Simulation summary

Compound	Space group	Method	Cell volume V [Å³]	Number of atoms in the cell
Sr8Hg7BeS16	P-1	DFT (r2SCAN)	979.5	32